At the HSE06 level, rhombohedral Ca1 Pb1 Se2 (R-3m, #166) shows an assured complexity factor of the holes in HSE06 of 0.9, an assured density-of-states mass of the holes in HSE06 of 0.27 mₑ, a complexity factor of the electrons in HSE06 of 1.1, an electron mass in HSE06, in the lightest direction of 0.19 mₑ, an electron mass in HSE06, in the heaviest direction of 0.61 mₑ and a least vertical distance from the electrons' band to the next, near its edge, in HSE06 of 1.4 eV.